W<sub>3</sub>PdGe<sub>2</sub>Si<sub>3</sub> (Fmm2); PET-MAD-S 1.6 (machine-learned potential) (remark: doubtful: the cell and its end members may not have kept one structure); ΔH<sub>mix</sub> relative to WGeSi (I4mm) and WPdSi (I4mm) 102.6 meV per atom